DFT results

monoclinic Y$_{4}$Zn$_{2}$S in C2/m, no. 12 / r²SCAN / volume of the conventional unit cell 346.5 Å³ / number of formula units Z 2
cubic Ni$_{2}$VGa in Fm$\bar{3}$m, no. 225 / PET-OMATPES (a learned potential that was trained on r²SCAN), at its own relaxed structure and not DFT's / unit cell volume (16 atoms) 189.6 Å³